We ran r²SCAN+rVV10 on orthorhombic Sr2ScAlTe5 (Cmc21) and found that its mean energy of the filled tellurium 5p states measured from the valence band edge is -1.98 eV.
We ran HSE06 on N on As's site in Mg2AsN3 (Cmc21) and found that its (-1/-2) charge transition level above the VBM is 3.52 eV and its (-1/-2) charge transition level below the CBM is 0.59 eV.